First-principles data

r2SCAN meta-GGA predicts that Ga$_6$Mn (P2$_1$/m, #11) has a DOS at E$_F$ of 0.38 per eV per atom.

r2SCAN meta-GGA gives In$_5$Mn$_2$Zr$_4$ (P2/m, #10) an incompressibility of 87 GPa.

r2SCAN meta-GGA gives B2 TlNd a phonon cut-off frequency ν$_{max}$ of 136 cm-1, a phonon band center of 73 cm-1, a Debye temperature from the mean phonon frequency of 140 K, a max. phononic bandgap width of 0 cm-1, a zero-point energy of 13.6 meV per atom and a constant-volume specific heat (Cv, 298 K) of 0.141 J/(g K).

r2SCAN meta-GGA gives Ti$_5$KS$_8$ (C2/m, #12) an ω$_p$ of 1.13 eV, a r.m.s. Fermi speed of 1.71 ×10⁵ m/s, a ρλ of 71.0 ×10⁻¹⁶ Ω m², a min. plasma freq. of 0.81 eV, an ω$_p$,max of 1.50 eV and a ρλ product along the best axis of 41.7 ×10⁻¹⁶ Ω m².

HSE06+D3 gives β-GeS2 (P21/c) a calculated direct band gap of 3.50 eV.

PBEsol0+SOC gives Rb2LiAgThO4 (Cm) a frequency of the lowest Γ-point optical mode (negative values denote imaginary frequencies) of 60.20 cm-1.

MS2 gives Al$_4$IrCu (Pmmn, #59) (2:2 superlattice) (remark: doubtful: it includes the strain energy of another functional's geometry) a formation energy of -0.39 eV per atom.

r2SCAN meta-GGA gives Sr2CuAu4Ga3 (P-4m2) a formation energy of -0.57 eV per atom.